r2SCAN+rVV10 gives P-3m1 La2O3(0001) on Pnnm OsAs2(010) a W_sep of 1.00 J/m2, a closest atomic contact across the interface of 2.13 angstrom and an interface dipole potential step ΔV of -1.58 eV.
r2SCAN+U predicts that Cr2(PO4)(P2O7) (C2/c, no. 15) (at 600 K) has a lattice component of thermal conductivity (κ_l) of 2.7 W/mK, an isotopically pure lattice thermal conductivity of 2.7 W/mK, a lattice contribution to the thermal conductivity with 100 nm grains of 2.2 W/mK, a lattice contribution to the thermal diffusivity of 0.90 mm²/s, a volumetric heat capacity at constant volume of 2.98 MJ/(m³ K) and a heat-capacity-weighted anharmonic linewidth (% of frequency) of 3.6.
r2SCAN+rVV10 predicts that Tl5AsSe (P2_1/m, no. 11) has a theoretical band gap with SOC of 0.00 eV.
DFT-r2SCAN gives MgIn4Sn4 (I4/mmm) a g(E_F) of 0.45 per eV per atom.
DFT-HSE06 gives BiSnSe (Cm, no. 8) a theoretical band gap with SOC of 0.00 eV.
DFT-r2SCAN gives ZrSn2 (Fddd, no. 70) a slope of ω(P) for the highest-energy phonon of 3.5 cm-1/GPa, a mode Grüneisen parameter γ of the highest optical phonon of 1.48, a lowest mode Grüneisen parameter γ_i, excluding modes below 50 cm-1 of 0.9 and a K of 92 GPa.
DFT-r2SCAN predicts that pyrite iridium ditelluride has a tellurium electric field gradient (V_zz) of 4.29 ×10²¹ V/m² and a quadrupole asymmetry parameter for tellurium of 0.00.
DFT-r2SCAN predicts that Pd7Ge2Bi (I4/mmm) has a bulk modulus of 147 GPa.
r2SCAN with HSE06 band edges predicts that substitutional F on the Se site in Cu2In2Se3S (C2, no. 5) (site 2a at 0 0.77 0) has an E(0/+) - E_VBM of 0.87 eV and an E_CBM - E(0/+) of 0.01 eV.
DFT-PBEsol predicts that K2PbGe2Te4 (C2/m, no. 12) has a conduction-band effective mass of 0.21 m0.
DFT-r2SCAN gives Sr2PdPt3In4 (P-4m2, no. 115) an average Sr Bader charge of 1.46 e, an average Pd Bader charge of -0.73 e, an average Pt Bader charge of -1.36 e and an average In Bader charge of 0.47 e.
DFT-r2SCAN predicts that MoNi4Pd3 (I4/mmm) has a g(E_F) of 0.75 per eV per atom.
DFT-r2SCAN predicts that MgZn2CrN4 (Pmn2_1, no. 31) has an rms displacement of Mg along the a axis at 298 K of 0.076 angstrom, a √⟨u_b²⟩ of Mg at 298 K of 0.080 angstrom, a u_rms of Mg along c at 298 K of 0.086 angstrom, an rms displacement of Zn along the a axis at 298 K of 0.079 angstrom, a √⟨u_b²⟩ of Zn at 298 K of 0.077 angstrom and a u_rms of Zn along c at 298 K of 0.079 angstrom.
TM predicts that SrRh2B2N (I4/mmm, no. 139) has a N(E) within ~0.2 eV of E_F of 0.256 states/eV per atom.
r2SCAN with HSE06 band edges predicts that H in an interstitial position in Cu2GaAlO4 (P-3m1, no. 164) (in the growth that favours it most) has a defect formation energy at the valence band maximum (q = 0) of 1.80 eV and a defect formation energy at the valence band maximum (q = -1) of 4.18 eV.
DFT-r2SCAN predicts that a complex of substitutional F on the O site and substitutional P on the Si site in zircon-type ZrSiO4 (remark: some electrons of F_O–P_Si(-4) may be the host's own; the host may rearrange around F_O(-1); some electrons of P_Si(-3) may be the host's own) has a binding energy of the complex (F_O^- + P_Si^3- -> (F_O–P_Si)^4-, positive if bound) of 1.79 eV.